Simulation summary

Compound & Symmetry & Method & Nearest-neighbour Cu–Cl distance [Å] & Nearest-neighbour U–Cl distance [Å] \\
\hline
UCuCl$_6$ & C2/m, no. 12 & r2SCAN+rVV10 & 2.46 & 2.52 \\